As measured, unstrained InSe (phase not stated) has a band gap of 1.3 eV (300 K). With LC-ωPBE, we obtain for InSe in Pnnm, orthorhombic (on the lattice of InS) a calculated energy band gap of 5.51 eV.
Calculations on Li4MnPu3Se8 in R-3m with HSE06 hybrid DFT yield a calculated energy band gap of 0.00 eV.
Calculations on delafossite LaCuO2 (+1.6% biaxial strain in the (10-10) plane) with MGGAC yield a calculated energy band gap of 2.74 eV.
Calculations on MgHgCd2S4 in I-42m with r2SCAN meta-GGA yield a calculated energy band gap of 1.61 eV.
Calculations on HgGa2S2 in R-3m, rhombohedral with r2SCAN+rVV10 yield a calculated energy band gap of 1.39 eV.
Calculations on MgZnSe2 in P-4m2 (at 6 GPa) with HSE06 hybrid DFT yield a calculated energy band gap of 3.27 eV.
With HSE06 hybrid DFT, we obtain for Ni3C in P6_322, hexagonal (+1.5% biaxial strain in the (10-10) plane) a calculated energy band gap of 0.00 eV.
With r2SCAN+rVV10, we obtain for Ni4Bi3 in Cmcm, orthorhombic a calculated energy band gap of 0.00 eV.
Calculations on YNi2Si2 in I4/mmm, tetragonal (+1% biaxial strain in the (110) plane) with HSE06 hybrid DFT yield a calculated energy band gap of 0.00 eV.
With HSE06 hybrid DFT, we obtain for OsBrCl4 in P-1, triclinic a calculated energy band gap of 1.68 eV.
Calculations on PBr7 in Pnma, orthorhombic with r2SCAN+rVV10 yield a calculated energy band gap of 1.72 eV.
Measurements on YPb3 (Pm-3m) find a band gap of 0 eV (L1_2, a metal, no gap). With GW (G0W0 from PBE), we obtain for YPb3 in Pm-3m, cubic a calculated energy band gap of 0.00 eV.
With r2SCAN meta-GGA, we obtain for ScHf2Pd4Ge4 in Immm, orthorhombic a calculated energy band gap of 0.00 eV.
Calculations on Ca4InO5 in I4/m, tetragonal with r2SCAN meta-GGA yield a calculated energy band gap of 0.00 eV.
Calculations on Cu3Pt3S8 in R-3m with HSE06 hybrid DFT yield a calculated energy band gap of 0.00 eV.
Calculations on Ag3RuBr7 in Cm, monoclinic with HSE06 hybrid DFT yield a calculated energy band gap of 0.80 eV.